Compound, Space group, Theory, Result
Ga2InN3, R3, AM05, conventional cell volume (hexagonal axes) 463.7 Å³; number of atoms in the cell 36
BaMn2As2, I4/mmm, r2SCAN meta-GGA, conventional cell volume (10 atoms) 233.7 Å³; volume per atom 23.37 Å³
Ni, R-3m, HSE06 hybrid DFT, "conventional cell volume (hexagonal axes, 9 atoms) 101.7 Å³"
tetragonal PbTiO3, P4mm, optB88-vdW, conventional cell volume 66.25 Å³; number of atoms in the cell 5
LaMgAg, I4/mmm, r2SCAN meta-GGA, conventional cell volume 315.6 Å³; number of formula units Z 4; volume per atom 26.30 Å³
MoP, Cmcm, HSE06 hybrid DFT, conventional cell volume 109.3 Å³; number of atoms in the cell 8
MoAl, Pmma, DFT-LDA, conventional cell volume 58.95 Å³; number of formula units Z 2
InI, Cmcm, HSE06 hybrid DFT, conventional cell volume (Z = 4) 309.0 Å³
Cu3Al2, Cmcm, r2SCAN meta-GGA, conventional cell volume 250.8 Å³; number of formula units Z 4
Ga3Sb2P, Imm2, DFT (PBEsol), conventional cell volume (12 atoms) 304.9 Å³; volume per atom 25.41 Å³
LaGdRu6Sn4, P6/mmm, DFT (PBEsol), conventional cell volume 232.3 Å³; number of atoms in the cell 12; volume per atom 19.36 Å³
Cu6AlSn, P-6m2, DFT (PBEsol), conventional cell volume 103.3 Å³; number of atoms in the cell 8
Zn4BeS5, I-4, r2SCAN+rVV10, conventional cell volume 364.4 Å³; number of atoms in the cell 20
U3RuRh2Sn3, P-6, r2SCAN meta-GGA, conventional cell volume (9 atoms) 190.4 Å³
LaPd6ThS8, Pm-3, DFT (PBEsol), conventional cell volume 296.8 Å³; number of formula units Z 1; volume per atom 18.55 Å³
NiCo3Ge6Te6, R-3, r2SCAN meta-GGA, conventional cell volume (hexagonal axes) 2014 Å³; number of formula units Z 6
Sc2Te, I4/mmm, HSE06 hybrid DFT, conventional cell volume 269.8 Å³; number of formula units Z 4
Zr2AlN, R-3m, r2SCAN meta-GGA, conventional cell volume (hexagonal axes) 197.0 Å³; number of atoms in the cell 12
LaYNi2Si2, P-3m1, r2SCAN meta-GGA, conventional cell volume (Z = 1) 115.8 Å³
Zr3Ta3Al2C4, P3m1, MACE-MPA-0 (machine-learned potential), conventional cell volume (12 atoms) 173.0 Å³
MgTiZrPd, Cmm2, r2SCAN+SOC, conventional cell volume (8 atoms) 150.7 Å³; volume per atom 18.84 Å³
TaGa2, Cmcm, r2SCAN meta-GGA, conventional cell volume 192.1 Å³; number of atoms in the cell 12
CaSnCl4, C2/m, rev-vdW-DF2, conventional cell volume (12 atoms) 343.3 Å³; volume per atom 28.61 Å³
rutile SnO2, P42/mnm, rigid-ion Morse (force field), conventional cell volume 71.80 Å³; number of formula units Z 2; volume per atom 11.97 Å³